{"compound": "VO2", "space_group": "C2/c", "method": "r2SCAN+U", "magnetisation [T]": 0.33}
{"compound": "HfTa2CrC3", "space_group": "R3m", "method": "PET-OMat-S (machine-learned potential)", "energy of formation [eV/atom]": -0.5}